First-principles data

r2SCAN+rVV10 gives C18H20N2O6S2 (C2) a mean Bader effective charge Q_B of C of 0.36 e, a mean Bader effective charge Q_B of H of 0.17 e, a mean Bader effective charge Q_B of O of -1.19 e, a mean Bader effective charge Q_B of N of -1.27 e and a mean Bader effective charge Q_B of S of -0.05 e. r2SCAN+U gives the cobalt iron protactinium oxide Co2FePaO6 (R3) a Fe atomic magnetic moment μ(Fe) of 4.00 μ_B and a Pa atomic magnetic moment μ(Pa) of 0.06 μ_B.